First-principles data

Q: What does r2SCAN give for CaTaAsO6 (P-31c) (at 600 K)?
A: The ω at 50% κph accumulation is 63 cm^-1 and the ω at 90% κph accumulation is 179 cm^-1.

Task: estimate the r2SCAN result for BiAu3O6 (No. 12) (at 600 K).
Answer: ω at 50% κph accumulation 51 cm^-1 and ω at 90% κph accumulation 292 cm^-1

Q: What does r2SCAN give for barium gallate (BaGa2O4) (No. 9) (at 600 K)?
A: The ω at 50% κph accumulation is 40 cm^-1 and the ω at 90% κph accumulation is 189 cm^-1.

Task: estimate the r2SCAN result for beta-beryllium monoxide (at 300 K).
Answer: ω at 50% κph accumulation 259 cm^-1 and ω at 90% κph accumulation 474 cm^-1

Task: estimate the r2SCAN result for Ca3(BO3)As (No. 194) (at 300 K).
Answer: ω at 50% κph accumulation 72 cm^-1 and ω at 90% κph accumulation 195 cm^-1

Task: estimate the r2SCAN result for Ni7PdSi8 (P-1) (at 300 K).
Answer: ω at 50% κph accumulation 69 cm^-1 and ω at 90% κph accumulation 125 cm^-1

Q: What does r²SCAN+rVV10 give for LaCuSe2 (No. 10) (at 300 K)?
A: The ω at 50% κph accumulation is 30 cm^-1 and the ω at 90% κph accumulation is 69 cm^-1.

Task: estimate the r2SCAN result for Mg2TaN3 (No. 15) (at 600 K).
Answer: ω at 50% κph accumulation 63 cm^-1 and ω at 90% κph accumulation 204 cm^-1

Q: What does r2SCAN give for Sm3CuSiS7 (No. 173) (at 300 K)?
A: The ω at 50% κph accumulation is 41 cm^-1 and the ω at 90% κph accumulation is 101 cm^-1.

Task: estimate the r2SCAN result for wurtzite MgO (P63mc) (at 300 K).
Answer: ω at 50% κph accumulation 176 cm^-1 and ω at 90% κph accumulation 325 cm^-1

Q: What does r²SCAN+rVV10 give for AuAsSe (Cm) (at 300 K)?
A: The ω at 50% κph accumulation is 46 cm^-1 and the ω at 90% κph accumulation is 77 cm^-1.

Task: estimate the r²SCAN+U result for RbV(SO4)2 (No. 148) (at 300 K).
Answer: ω at 50% κph accumulation 63 cm^-1 and ω at 90% κph accumulation 330 cm^-1